formula; space group; case; method; remark; result; expt.
Hg2CrTa2S6; C2/m; -; r2SCAN+rVV10; -; net magnetization 0.18 μB per atom; -
LiErW2O8; P2/c; -; DFT-r2SCAN; -; "mean on-site force constant Φii of Li 37 N/m; mean on-site force constant Φii of Er 222 N/m; mean on-site force constant Φii of W 812 N/m; mean on-site force constant Φii of O 266 N/m"; -
RuIrO4; Cmmm; -; DFT-r2SCAN; -; "length of lattice vector a 6.350 Å; unit cell dimension b 6.360 Å; length of lattice vector c 3.148 Å; density ρ 9.335 g/cc; mean nearest-neighbor separation 1.953 Å; smallest first-neighbour distance of ruthenium 1.940 Å"; -
SrAuScS3; P21/m; -; DFT-r2SCAN; -; calculated band gap in the presence of spin-orbit coupling 0.09 eV; -
BaGaSn3; I4mm; -; DFT-r2SCAN; -; "lightness (L*) 82; colour parameter a* 1; CIELAB b* -4; C* value in CIELAB color space 4"; -
C22H12Se4; P-1; with the lattice vectors of C22H12S4; HSE06+D3(BJ); -; conduction-band effective mass 1.68 m0; -
Ca3Fe2(SeO3)6; R-3c; -; r2SCAN+U; -; "average Bader volume of Ca 12.1 Å3; average Bader volume of Fe 7.6 Å3; average Bader volume of Se 15.8 Å3; average Bader volume of O 14.6 Å3"; -
Mg5VO6; C2/m; -; r2SCAN+U; -; "average Bader volume of Mg 4.5 Å3; average Bader volume of V 9.5 Å3; average Bader volume of O 13.6 Å3"; -
CoNi3Ge3Sb9; R-3; -; DFT-r2SCAN; -; calculated bandgap 0.00 eV; -
Ir2Rh2Cu; Cm; -; PET-OMAD-S (machine-learned potential); -; lowest zone-center optical phonon frequency (negative if imaginary) 148.5 cm^-1; -
film of Pd(111) on ThO2(111) (fluorite type); -; -; r2SCAN+rVV10; this method failed a lab check: a work of adhesion's change between two substrates; "reversible work per unit area to separate the interface into two free surfaces 1.28 J m-2; work of adhesion (capped at twice the metal surface energy) 1.28 J m-2; θc 109 deg"; -
BaV2F12; C2; -; r2SCAN+rVV10; -; "mean Bader charge on barium atoms 1.79 e; mean Bader charge on vanadium atoms 2.62 e; mean Bader charge on fluorine atoms -0.59 e"; -
amorphous Sb9Se91; -; -; r2SCAN+rVV10; -; "density ρ 4.447 g/cc; average nearest-neighbor bond length 2.435 Å"; -
Y3Co2Ge3; Cmcm; -; DFT-r2SCAN; -; "modulus of rigidity 66.4 GPa; E 163 GPa; Poisson's ratio σ 0.22; density ρ 6.54 g/cc; incompressibility K 97.5 GPa; elastic anisotropy (universal index) 0.09"; -
Cu3Ta7O19; P63/m; -; DFT-r2SCAN; has imaginary modes; "frequency of the most unstable phonon mode -27 cm^-1; max. phonon frequency 997 cm^-1"; -
Sr6Ti4IrNbV12O48; P1; -; DFT-r2SCAN; -; formation energy -2.86 eV per atom; -
Sr4Ca9Cd4O17; P4/mmm; -; DFT-r2SCAN; -; volume per atom 15.2 Å³/atom; -
K3Tl3PbBr8; R-3m; -; r2SCAN+rVV10; -; "effective mass of holes in the a–b plane 2.9 m0; hole mass parallel to the c-axis 0.84 m0"; -
ZnCr2VO6; P1; -; r2SCAN+U; -; "modulus of the vanadium nuclear quadrupole coupling e²Qq/h 11.0 MHz; maximum vanadium nuclear quadrupole resonance (NQR) frequency 2.34 MHz"; -
Sc4BS3; Cmmm; -; DFT-r2SCAN; -; "imaginary dielectric function ε2 (interband only) at 0.5 eV 5.3; imaginary dielectric function ε2 (interband only) at 0.75 eV 4.7; imaginary dielectric function ε2 (interband only) at 1 eV 7.6; imaginary dielectric function ε2 (interband only) at 1.25 eV 13; imaginary dielectric function ε2 (interband only) at 1.5 eV 13; imaginary dielectric function ε2 (interband only) at 2 eV 8.8"; -
Rb2NaCrBr6; Fm-3m; -; r2SCAN+U+rVV10; -; separation of the two highest valence bands in the VBM spin channel 0.00 eV; -
Ba5Zn4Al; P4/mmm; -; DFT-r2SCAN; -; "electron occupation of the 5p subshell per barium atom 6.0; mean energy of the filled barium 5p states measured from the Fermi level -14.05 eV; electron occupation of the 3d subshell per zinc atom 10; mean energy of the filled zinc 3d states measured from the Fermi level -7.24 eV; electron occupation of the 3p subshell per aluminum atom 2.7; mean energy of the filled aluminum 3p states measured from the Fermi level -0.91 eV"; -
Ag2ZrF6; P42/mnm; -; DFT-r2SCAN; -; "in-plane (ab) electron effective mass 0.64 m0; me* along c 0.62 m0"; -
LiFeAlH6; R3; -; DFT-r2SCAN; -; net magnetization 0.00 μB per atom; -
Sc3Cu4; I4/mmm; biaxially strained by -0.8% in the (001) plane; DFT-r2SCAN; -; strain perpendicular to the (001) plane 0.876 %; -
La3Pt2; R-3m; -; r2SCAN+rVV10; -; "luminous transmittance of a 10 nm thick film 36 %; bandwidth of hyperbolic dispersion 0.00 eV; mean imaginary part of the interband dielectric function from 800 to 2500 nm 39"; -
CaMoO3; Pnma; -; r2SCAN+U; -; "density ρ 5.10 g/cc; E_hull (compound itself excluded from the hull) 6 meV/atom"; density = 5.171 g/cm³ (perovskite type, X-ray cell volume)
La2Si2O7 glass; -; holes trapped by the film itself; DFT-HSE06; "this method missed its lab check; a learned potential made the glass"; σ of the vertical level E − EV over sites, q = +1 → 0 0.30 eV; -
CoCu2Al4; Cmmm; -; PET-OMat-S (machine-learned potential); -; formation energy -0.33 eV per atom; -
Ga4GeSb2Te; I-42m; (110) surface, ending in half a plane of Sb over Ga, from the bulk band edges; r2SCAN+rVV10; -; CBM depth below vacuum 4.49 eV; -
BaLaMg6; Amm2; -; DFT-r2SCAN; -; "400–700 nm absorption cross section per volume of a sphere in water in the small-particle limit 26 μm²/μm³; 700–1350 nm absorption cross section per volume of a sphere in water in the small-particle limit 5.2 μm²/μm³"; -
Pd5InP; P4/mmm; -; DFT-HSE06; -; calculated bandgap 0.00 eV; -